r2SCAN+rVV10 gives AcIn₂KI₆ (R3, no. 146) an energy above the convex hull of 83 meV/atom, a cohesive energy per atom of 3.08 eV atom⁻¹, a mass density of 4.36 g cm⁻³ and a SOC-corrected formation energy of -1.185 eV atom⁻¹. hybrid DFT (HSE06) gives W₄Ba₁₁O₂₃ (P1, no. 1) a calculated energy band gap of 4.66 eV. DFT (r2SCAN) predicts that Pd₂Mg₅Sc₄ (P2/m, no. 10) has a C_abs/V of a small sphere in water (400–700 nm) of 26 μm²/μm³ and a C_abs/V of a small sphere in water (700–1350 nm) of 5.7 μm²/μm³. rev-vdW-DF2 predicts that ReMoS₄ (P-3m1, no. 164) (pressurized to 0.5 GPa) has a DOS near EF (about ±0.4 eV) of 0.557 states/eV per atom. DFT (r2SCAN) predicts that Rb2Al2Si3O10 (Fdd2) has a position of the strongest infrared absorption band of 1002 cm^-1, an integrated IR intensity (strongest peak) of 1212 km/mol, a total IR intensity of 10132 km/mol and a wavenumber of the highest-lying longitudinal polar phonon of 1135 cm^-1. DFT (r2SCAN) gives NiCo₃Rh₂ (C2/m, no. 12) (+1% strain applied along the [001] axis) (remark: without LO-TO splitting) a highest optical phonon frequency at Γ of 274 cm^-1. DFT (PBEsol) predicts that C₈H₃₂B₆CrO₂ (P2₁/c, no. 14) (pressurized to 6 GPa) (remark: not the ground state; doubtful: the run may have ended in a false, metastable or unconverged electronic or spin state) has a net spin moment of 0.04 μB per atom. DFT (r2SCAN) gives Cu₂Co (P-3m1, no. 164) (+3% (0001) biaxial strain) a DOS near EF (about ±0.2 eV) of 0.605 states/eV per atom, an average vF of 4.847 10⁵ m/s, a degree of spin polarisation around EF of -54.98 % and a highest spin magnetic moment among all atomic sites of 1.983 Bohr magnetons. DFT (r2SCAN) predicts that LaCo2Ga3 (Cmcm) has a V/N of 16.8 Å3/atom. DFT (r2SCAN) predicts that CuZnP2O7 (P-1) (at 300 K) has a phonon thermal conductivity (κph) of 4.5 W/m-K, a kL (no isotope scattering) of 4.6 W/m-K, a lattice thermal conductivity κL for 100 nm grains of 3.2 W/m-K, a thermal diffusivity due to phonons of 1.9 mm²/s, a ρc_v of 2.44 MJ/(m³ K) and a mode-heat-capacity-weighted average anharmonic linewidth as a percentage of frequency of 2.1. DFT (r2SCAN) gives Al₃InP₂As₂ (R3m, no. 160) (pressurized to 6 GPa) a min. optical phonon freq. at Γ (imag. as negative) of 48.49 cm^-1, an average high-frequency dielectric constant of 8.091, a mean long-wavelength refractive index of 2.844 and an optical birefringence (extraordinary minus ordinary) of 0.029. DFT (r2SCAN) gives Ca₂NAt (R-3m, no. 166) a F_vib including zero-point energy at 50 K of 34 meV/atom, a F_vib including zero-point energy at 100 K of 30 meV/atom, a F_vib including zero-point energy at 200 K of 11 meV/atom, a F_vib including zero-point energy at 298 K of -19 meV/atom, a F_vib including zero-point energy at 600 K of -151 meV/atom and a F_vib including zero-point energy at 1000 K of -386 meV/atom. hybrid DFT (HSE06) predicts that a (100)-oriented surface of chromous bromide (C2/m, no. 12) (top layer Br, then Cr, from the bulk band edges) has a conduction band minimum below the vacuum level of 3.60 eV. HISS+SOC gives 3R-MoS2 (R3m) a calculated energy band gap of 1.44 eV. DFT (r2SCAN) gives AuCuLa₂ (Pmc2₁, no. 26) a D(EF) with spin-orbit interaction of 0.55 per eV per atom. BEEF-vdW predicts that Pt4Sn5 (P63/mmc) has a V/N of 22.2 Å3/atom. DFT (r2SCAN) gives Co₆HfSc₅ (Cmmm, no. 65) a D(EF) with spin-orbit interaction of 0.35 per eV per atom and a cohesive energy with SOC of 4.82 eV atom⁻¹. r2SCAN, for the best-conducting or the mean polarisation predicts that Al₇Au₃Ho (R-3c, no. 167) (remark: above a zero of ε1 at 0.74 eV that is too damped to count) has a lowest plasmon energy for the most conductive or the average polarisation of 15.61 eV. DFT (r2SCAN) predicts that antiperovskite InLa₃N has a heat of formation of -1.04 eV atom⁻¹. r2SCAN+rVV10 with HSE06 band edges gives Fm-3m RbCl(100) on Pm-3m BaZrO3(100) a VBM of RbCl relative to BaZrO₃ of -0.756 eV and a CBM of RbCl relative to BaZrO₃ of 0.857 eV. hybrid DFT (HSE06) gives CuBF₅ (C2/c, no. 15) a maximum absolute local magnetic moment on Cu (atomic-sphere integration) of 0.82 Bohr magnetons. DFT (r2SCAN) gives IrNbTa₂ (Fm-3m, no. 225) a mass density of 16.14 g cm⁻³, an energy relative to competing phases of 80 meV/atom, a cohesive energy per atom of 7.77 eV atom⁻¹ and a total density of states (TDOS) at EF of 0.27 per eV per atom. hybrid DFT (HSE06) predicts that YC₂O₆ (I-42d, no. 122) has a calculated Eg (one spin channel) of 7.66 eV. r2SCAN+U predicts that dinickel orthosilicate olivine has a net spin moment of 0.00 μB per atom. DFT (r2SCAN) predicts that Li7PaSe6 (R3) has a r2SCAN Eg w/o SOC of 1.97 eV. mBJ predicts that MgZnC (P4/nmm) (1 + 1 superlattice) has a calculated energy band gap of 1.55 eV. r2SCAN+rVV10 gives C₆H₆NO₈PrS (P-1, no. 2) an elastic constant C24 of -0.6 GPa, an elastic constant C25 of -3.1 GPa, an elastic constant C26 of -3.7 GPa, an elastic constant C34 of 1.9 GPa, an elastic constant C35 of -23.0 GPa and an elastic constant C36 of -1.4 GPa. r2SCAN+rVV10 shifted to the HSE06 gap predicts that PdCs₂I₆ (I4/mmm, no. 139) has a direct optical absorption onset E_onset at 10 μm⁻¹ of 1.53 eV and an ideal solar cell efficiency η (thickness L = 0.5 μm, direct absorption) of 21.2 %. DFT (r2SCAN) gives Ni₂LaSb₂ (C2/m, no. 12) a V/N of 20.6 Å3/atom. r2SCAN with HSE06 band edges predicts that the point defect Ni_Mg in schafarzikite-type MgSb₂O₄ (growth conditions most conducive to defect formation) has an energy of defect formation with the Fermi level at the gap centre of 0.08 eV. HSE06 + SOC predicts that CB electrons in Ca₂VO₇As (Cm, no. 8) (remark: The electrons are so heavy that they may hop rather than move in bands, which the calculation assumes) has a (S²σ/τ)_max at room temperature of 13 ×10¹⁰ W/(m K² s), a (S²σ/τ)_max at T = 600 K of 13 ×10¹⁰ W/(m K² s) and a (S²σ/τ)_max at T = 900 K of 10 ×10¹⁰ W/(m K² s). r2SCAN+rVV10 predicts that Sc7PBr12 (R-3) has an energy above the convex hull of 0.0 meV/atom, a cohesive energy per atom of 4.37 eV atom⁻¹ and a mass density of 4.24 g cm⁻³.